Calculated properties

- InI (P6₃/mmc, no. 194), with the lattice vectors of LaI: DFT (LDA) density of states within about 0.2 eV of the Fermi energy 0.183 states/eV per atom, Fermi-surface average of vF 6.373 10⁵ m/s
- TaVCN (P6̄m2, no. 187): DFT (PBEsol) density of states within about 0.2 eV of the Fermi energy 0.478 states/eV per atom, Fermi-surface average of vF 4.726 10⁵ m/s, free-carrier plasma energy averaged over all directions 5.206 eV, in-plane Drude plasma frequency 3.723 eV, ħω_p,c 7.321 eV, direction-averaged resistivity scaling figure of merit (ρ0λ) 9.196 10⁻¹⁶ Ω m²
- Hf₂TaC₂N (P3̄m1, no. 164): DFT (r2SCAN) density of states within about 0.2 eV of the Fermi energy 0.231 states/eV per atom
- Heusler ScPd2Al (Fm-3m), on the lattice of ScPd2Ga: DFT (LDA) density of states within about 0.2 eV of the Fermi energy 0.466 states/eV per atom, Fermi-surface average of vF 6.333 10⁵ m/s
- ordered Zr₀.₂₅Hf₀.₇₅C (Pmmm, no. 47), with the lattice vectors of ZrTa₃C₄: LDA (VWN) density of states within about 0.2 eV of the Fermi energy 0.141 states/eV per atom
- anti-CdCl2-type Y₂C: DFT (r2SCAN) density of states within about 0.2 eV of the Fermi energy 0.772 states/eV per atom, Fermi-surface average of vF 2.289 10⁵ m/s, free-carrier plasma energy averaged over all directions 2.294 eV, in-plane Drude plasma frequency 2.632 eV, direction-averaged resistivity scaling figure of merit (ρ0λ) 21.85 10⁻¹⁶ Ω m², in-plane ρ0 × λ (⊥ c) 16.87 10⁻¹⁶ Ω m²
- half-Heusler NbCoSb: DFT (PBEsol) density of states within about 0.2 eV of the Fermi energy 1.533 states/eV per atom, Fermi-surface average of vF 2.082 10⁵ m/s, G_Hill 66.33 GPa, Hill Young's modulus EH 176.6 GPa, C11 293.2 GPa, C12 115.2 GPa
- Ge₃C (P4̄m2, no. 115): GFN1-xTB (tight binding) density of states within about 0.2 eV of the Fermi energy 0.065 states/eV per atom, G_Hill 46.73 GPa, Hill Young's modulus EH 120.5 GPa, C11 163.8 GPa, C12 56.78 GPa, C13 66.74 GPa